ZnZr2 (space group I4/mmm) was studied in RPBE (remark: −1.66 eV on another face), where its *OH adsorption energy ΔE from RPBE equals -1.966 eV.